Computed values

We ran DFT-r2SCAN on KCrP2S7 [No. 5] (at a temperature of 300 K) and found that its median group velocity of heat-carrying phonons along the direction of lowest thermal conductivity is 1.2 km s⁻¹ and its median τ of heat-carrying phonons along the direction of lowest κ is 3.1 ps.

We ran r²SCAN+rVV10 on magnesium selenide (MgSe) [No. 176] (at a temperature of 300 K) and found that its κ-weighted median phonon group velocity for transport along the most conductive direction is 1.5 km s⁻¹ and its median lifetime of the phonons responsible for heat conduction along the easiest heat-flow direction is 15 ps.

We ran DFT-r2SCAN on BaVO3Cl [No. 62] (at a temperature of 600 K) and found that its median group velocity of heat-carrying phonons along the direction of lowest thermal conductivity is 1.8 km s⁻¹ and its median τ of heat-carrying phonons along the direction of lowest κ is 3.4 ps.

When triclinic zinc molybdate (at a temperature of 300 K) is calculated with DFT-r2SCAN, the median group speed of heat-conducting phonon modes is 2.2 km s⁻¹.

When Tm(OH)2Cl [No. 11] (at a temperature of 300 K) is calculated with r²SCAN+rVV10, the median group velocity of heat-carrying phonons along the direction of lowest thermal conductivity is 1.7 km s⁻¹ and the median τ of heat-carrying phonons along the direction of lowest κ is 20 ps.

When Mg7FeSi4O16 [P-1] (at 600 K) is calculated with r²SCAN+U, the κ-weighted median phonon group velocity for transport along the most conductive direction is 3.2 km s⁻¹ and the median lifetime of the phonons responsible for heat conduction along the easiest heat-flow direction is 2.4 ps.

When BiGaO3 [No. 26] (at a temperature of 300 K) is calculated with DFT-r2SCAN, the median group velocity of heat-carrying phonons along the direction of lowest thermal conductivity is 1.4 km s⁻¹ and the median τ of heat-carrying phonons along the direction of lowest κ is 3.9 ps.

When gallium phosphite (Ga2(HPO3)3) [No. 176] (at a temperature of 300 K) is calculated with DFT-r2SCAN, the median group velocity of heat-carrying phonons along the direction of lowest thermal conductivity is 1.7 km s⁻¹ and the median τ of heat-carrying phonons along the direction of lowest κ is 19 ps.

When RbPt2S3 [R-3m] (at 600 K) is calculated with DFT-r2SCAN, the median group velocity of heat-carrying phonons along the direction of lowest thermal conductivity is 1.1 km s⁻¹ and the median τ of heat-carrying phonons along the direction of lowest κ is 10 ps.

We ran r²SCAN+rVV10 on Mn3PtS8 [No. 166] (at a temperature of 300 K) and found that its κ-weighted median phonon group velocity for transport along the most conductive direction is 2.4 km s⁻¹ and its median lifetime of the phonons responsible for heat conduction along the easiest heat-flow direction is 37 ps.

When Rb2Al2Si3O10 [Fdd2] (at 300 K) is calculated with DFT-r2SCAN, the median group velocity of heat-carrying phonons along the direction of lowest thermal conductivity is 1.2 km s⁻¹ and the median τ of heat-carrying phonons along the direction of lowest κ is 1.1 ps.

When Li2CrVO4 [No. 12] (at a temperature of 300 K) is calculated with r²SCAN+U, the κ-weighted median phonon group velocity for transport along the most conductive direction is 3.5 km s⁻¹ and the median lifetime of the phonons responsible for heat conduction along the easiest heat-flow direction is 2.9 ps.

When Sr2Cu2S3 [No. 12] (at a temperature of 300 K) is calculated with DFT-r2SCAN, the κ-weighted median phonon group velocity for transport along the most conductive direction is 1.9 km s⁻¹ and the median lifetime of the phonons responsible for heat conduction along the easiest heat-flow direction is 7.6 ps.

When GaS [C2/m] (at 600 K) is calculated with r²SCAN+rVV10, the median group velocity of heat-carrying phonons along the direction of lowest thermal conductivity is 1.0 km s⁻¹ and the median τ of heat-carrying phonons along the direction of lowest κ is 19 ps.

When Mg2In2Se4S [No. 164] (at a temperature of 300 K) is calculated with r²SCAN+rVV10, the κ-weighted median phonon group velocity for transport along the most conductive direction is 1.5 km s⁻¹ and the median lifetime of the phonons responsible for heat conduction along the easiest heat-flow direction is 13 ps.